Calculations on CaFe3O5 (space group Cmcm) (at 300 K) with r2SCAN+U yield an a-axis phonon thermal conductivity κph of 7.4 W/mK, a lattice thermal conductivity κl in the b direction of 5.3 W/mK and a lattice thermal conductivity along the c axis of 4.6 W/mK. Calculations on Zr3Pt4Sb4 (space group I-42m) (at 600 K) with r2SCAN yield an a-axis phonon thermal conductivity κph of 4.0 W/mK, a lattice thermal conductivity κl in the b direction of 4.0 W/mK and a lattice thermal conductivity along the c axis of 3.7 W/mK. Calculations on Cu3VSe2S2 (space group Cmm2) (at 300 K) with r2SCAN yield a phonon thermal conductivity (κph) of 8.4 W/mK, a kL (no isotope scattering) of 8.6 W/mK, a lattice thermal conductivity including grain-boundary scattering (100 nm grains) of 4.0 W/mK, a lattice thermal diffusivity of 4.6 mm²/s, a constant-volume heat capacity of 1.83 MJ/(m³ K) and a heat-capacity-weighted anharmonic phonon linewidth as a percentage of frequency of 1.3. With r2SCAN, we obtain for BeCdSi₂P₄ (space group No. 82) (for T = 300 K) a phonon thermal conductivity (κph) of 20 W/mK, a kL (no isotope scattering) of 21 W/mK, a lattice thermal conductivity including grain-boundary scattering (100 nm grains) of 7.8 W/mK, a lattice thermal diffusivity of 11 mm²/s, a constant-volume heat capacity of 1.78 MJ/(m³ K) and a heat-capacity-weighted anharmonic phonon linewidth as a percentage of frequency of 0.43. With r2SCAN, we obtain for AgPN2 (space group I-42d) (at 300 K) an a-axis phonon thermal conductivity κph of 16 W/mK, a lattice thermal conductivity κl in the b direction of 16 W/mK and a lattice thermal conductivity along the c axis of 15 W/mK. With r2SCAN+rVV10, we obtain for Ca₂Ga₂Se₂S₃ (space group No. 164) (for T = 600 K) an a-axis phonon thermal conductivity κph of 6.3 W/mK and a lattice thermal conductivity κl in the b direction of 6.3 W/mK. With r2SCAN, we obtain for zinc hexafluorogermanate (space group No. 148) (for T = 300 K) an a-axis phonon thermal conductivity κph of 5.0 W/mK, a lattice thermal conductivity κl in the b direction of 5.0 W/mK and a lattice thermal conductivity along the c axis of 6.9 W/mK. With r2SCAN, we obtain for the copper mercury indium sulfide Cu₂HgIn₂S₅ (space group No. 8) (for T = 300 K) a phonon thermal conductivity (κph) of 1.5 W/mK, a kL (no isotope scattering) of 1.5 W/mK, a lattice thermal conductivity including grain-boundary scattering (100 nm grains) of 1.1 W/mK, a lattice thermal diffusivity of 0.87 mm²/s, a constant-volume heat capacity of 1.73 MJ/(m³ K) and a heat-capacity-weighted anharmonic phonon linewidth as a percentage of frequency of 3.5.